Calculated properties

| compound | symmetry | functional | Sn-site Vzz [×10²¹ V/m²] | Sn quadrupolar asymmetry parameter ηQ | C-site Vzz [×10²¹ V/m²] | C quadrupolar asymmetry parameter ηQ |
|---|---|---|---|---|---|---|
| Th3SnC | Cmcm | r²SCAN | -6.29 | 0.24 | -0.44 | 0.78 |